DFT results

According to HSE06 hybrid DFT, AlPtMnTi in F-43m has a calculated band gap Eg of 1.11 eV.
According to r2SCAN meta-GGA, NbMg2O2F3 in Imm2 has a bulk modulus B of 125 GPa.
At the r2SCAN meta-GGA level, the (0001) surface of Y8GeP3S4 in R-3m (ending in 4 Y over GeP3) shows a WF of 3.73 eV.
At the r2SCAN meta-GGA level, SnNi9Sc2 in P4/mmm shows a formation energy per atom of -0.28 eV/atom.
At the r2SCAN+rVV10 shifted to the HSE06 gap level, GaBaNaSe3 in Pnma shows a refractive index n (λ → ∞) of 2.28, an ion-clamped dielectric constant of 5.21, a refractive index at a wavelength of 589 nm of 2.41, a double refraction at long wavelengths of 0.071, a birefringence value (Δn) at λ = 589 nm of 0.102 and a direct-transition absorption onset at α = 1 × 10⁴ cm⁻¹ of 3.05 eV.
At the r2SCAN meta-GGA level, AlGa2PdSc4 in R-3m shows an occupation n_3d per Sc atom of 1.9, a centroid of the occupied Sc 3d PDOS (EF = 0) of -2.10 eV, an occupation n_4d per Pd atom of 9.2, a centroid of the occupied Pd 4d PDOS (EF = 0) of -3.64 eV, an occupation n_4s per Ga atom of 1.2 and a centroid of the occupied Ga 4s PDOS (EF = 0) of -6.80 eV.
At the HSE06+SOC level, electrons in the conduction band of HfAg4Te4 in I-42m shows a thermoelectric power (TEP) at 900 K with doping of 1e+18 per cubic centimetre of -716 uV/K, a thermoelectric power (TEP) at 900 K with doping of 1e+19 per cubic centimetre of -518 uV/K, a thermoelectric power (TEP) at 900 K with doping of 1e+20 per cubic centimetre of -321 uV/K and a thermoelectric power (TEP) at 900 K with doping of 1e+21 per cubic centimetre of -135 uV/K.
According to r2SCAN meta-GGA, AlPt6Ni8 in P-1 has a Bader volume averaged over Ni sites of 10.5 Å3, a Bader volume averaged over Pt sites of 17.2 Å3 and a Bader volume averaged over Al sites of 4.8 Å3.
At the r2SCAN meta-GGA level, PtGe3P2 in P1 shows a band gap pressure coefficient of 16.8 meV/GPa, a calculated band gap volume deformation potential of -1.91 eV, a calculated direct band gap deformation potential ∂Eg,dir/∂ln V of -3.26 eV and a bulk modulus B of 114 GPa.
According to HSE06 hybrid DFT, CuAg2KCl6 in P1 has a highest Cu on-site moment magnitude within atom-centered spheres of 0.66 Bohr magnetons.
According to r2SCAN+rVV10 shifted to the HSE06 gap, UNaO3Cl in P21/m has a refractive index at 589 nm normal to the ab plane of 1.89, a refractive index for 589 nm light polarised parallel to the a-axis of 1.92 and a refractive index at 589 nm for light polarized along b of 2.03.
At the HSE06+SOC level, electrons in the conduction band of Au2BaS2 in I41/amd shows a (S²σ/τ)_max at T = 300 K of 6.7 ×10¹⁰ W/(m K² s), a (S²σ/τ)_max at T = 600 K of 22 ×10¹⁰ W/(m K² s) and a (S²σ/τ)_max at T = 900 K of 42 ×10¹⁰ W/(m K² s).
At the r2SCAN meta-GGA level, Mn31CdN32 in I4/mmm shows a maximum local magnetic moment of 3.54 Bohr magnetons, a magnetisation μ0M of 0.09 T, an unsigned degree of spin polarisation at EF of 3 % and a lowest energy among non-FM spin configurations, referenced to FM of -116 meV per magnetic atom.
At the SevenNet-0 (machine-learned potential) level, TcNa2FCl5 in I4mm (remark: doubtful: it relaxed to a cell whose proportions differ from the given one's by over 8%) shows a lowest optical phonon frequency at Γ (imaginary shown as negative) of -61.06 cm^-1.
At the r2SCAN meta-GGA level, NbRhBa2O6 in P63/mmc (for T = 300 K) shows an intragrain lattice thermal conductivity along a for a grain size of 100 nm of 3.3 W/m·K, a κL along b in a single 100 nm grain of 3.3 W/m·K and a κL along c in a single 100 nm grain of 3.1 W/m·K.
At the a dielectric-dependent hybrid+SOC level, the β-(Al0.75In0.25)2O3–β-Al0.75In0.25GaO3 heterointerface, coherently strained to (001)-oriented β-Ga2O3 (remark: this method failed a lab check: barrier for holes) shows a valence band offset (β-(Al0.75In0.25)2O3 relative to β-Al0.75In0.25GaO3) of -0.210 eV.
At the r2SCAN meta-GGA level, a random solid solution of (Al0.75Y0.25)2O3 in R-3c (remark: The cell didn't keep the structure that is given, since its atoms moved up to 1.3 Å from their sites, so its values are those of a distorted form) shows a mixing energy of 136.0 meV per atom, an interaction parameter Ω of 1.813 eV per shared site, a crystallographic density Dx of 4.39 g/cm^3 and an excess volume relative to Vegard's law of 2.8 %.
At the r2SCAN+rVV10 level, Ba2LaYS4 in P2/m shows a maximum ρλ over the transport axes of 21.7 ×10⁻¹⁶ Ω m².
At the DFT (PBEsol) level, ScTiPbN in P-6m2 shows a cell volume per atom of 15.8 Å³/atom.
At the r2SCAN meta-GGA level, InVTi2 in P4/mmm shows an interband ε2 at 0.5 eV of 38, an interband ε2 at 0.75 eV of 32, an interband ε2 at 1 eV of 30, an interband ε2 at 1.25 eV of 25, an interband ε2 at 1.5 eV of 20 and an interband ε2 at 2 eV of 20.
According to r2SCAN meta-GGA, IrNi2Hf3 in Cmmm has a density of states at the Fermi energy of 0.63 per eV per atom.
According to r2SCAN+rVV10, Bi2Te2S (0001) (R-3m) covered by nickel monosilicide (111) (Pnma) has a shortest film–substrate distance of 2.44 angstrom.
At the HSE12s level, the (11-20) surface of HgZn3STe3 in P3m1 (6.4 Å film) shows a conduction band minimum below the vacuum level of 3.43 eV.
At the r2SCAN with hybrid band edges level, amorphous Nb0.8Ca0.2O2.2 on GaN (remark: a learned potential made the glass) shows a valence band offset (GaN relative to Nb0.8Ca0.2O2.2) of 1.30 eV.
At the r2SCAN+rVV10 level, K3Cd2Cl7 in I4/mmm shows a formation energy relative to the convex hull of 49 meV per atom, an atomisation energy per atom of 3.07 eV/atom and a crystallographic density Dx of 2.88 g/cm^3.
At the PET-OMat-S (machine-learned potential) level, In3Ga2AlP6 in P-4m2 shows a lowest optical phonon frequency at Γ (imaginary shown as negative) of 52.05 cm^-1, a directionally averaged lattice thermal conductivity κL at 300 K of 33.25 W/m·K, a κph(300 K) perpendicular to the c axis of 38.53 W/m·K, a c-axis phonon thermal conductivity κph at T = 300 K of 22.69 W/m·K and an average κL at 300 K (isotopically pure) of 33.74 W/m·K.
According to r2SCAN+U, iron orthotantalate (FeTaO4) in P2/c has an average Bader charge of Fe of 2.00 e, an average Bader charge of Ta of 3.02 e and an average Bader charge of O of -1.26 e.
According to PET-MAD-S 1.6 (machine-learned potential), ZnPtSi in F-43m has an elastic modulus C11 of 142.2 GPa, an elastic modulus C12 of 139.5 GPa and an elastic modulus C44 of -15.28 GPa.
At the r2SCAN meta-GGA level, IrFe3P2 in Pmc21 shows a partial DOS of Fe 3d states at EF per eV and Fe atom of 0.29, a partial DOS of Ir 5d states at EF per eV and Ir atom of 0.23 and a partial DOS of P 3p states at EF per eV and P atom of 0.035.
According to r2SCAN+rVV10, AgCaSrTe3 in Cmcm has a density of states at the Fermi energy of 0.53 per eV per atom.
According to r2SCAN meta-GGA, NbIrSr2O6 in P21/m has a calculated band gap Eg of 0.94 eV.
At the HSE06+SOC level, Ge2As2Se5 in P-3m1 shows a ratio of electrical conductivity to relaxation time at 600 K without doping of 0.018 ×10¹⁸ per Ω m s and a ratio of electrical conductivity to relaxation time at 900 K without doping of 0.28 ×10¹⁸ per Ω m s.